Computed values

r²SCAN+rVV10 run on Fm-3m CaS(100) on P-4m2 AlInAs2(001) [zincblende (100)], fit 2 finished: work of separation = 0.827 J/m², shortest distance across = 2.80 Å, interface dipole = -1.31 eV
HSE06+SOC run on GaSiTe3 (P-31m) finished: undoped Seebeck coefficient (a, 300 K) = 247 μV/K, undoped Seebeck coefficient (a, 600 K) = 55 μV/K, undoped Seebeck coefficient (a, 900 K) = -45 μV/K, undoped Seebeck coefficient (c, 300 K) = -687 μV/K, undoped Seebeck coefficient (c, 600 K) = -403 μV/K, undoped Seebeck coefficient (c, 900 K) = -252 μV/K
r2SCAN meta-GGA run on Ti8Hg6PbSrO24 (R3) finished: magnetic moment = 0.00 μB/atom
r²SCAN+rVV10 run on La-Bi compound La3Bi (Pm-3m) finished: colour CIELAB (L*) = 81, colour CIELAB (a*) = -1, colour CIELAB (b*) = 14, colour CIELAB (C*) = 14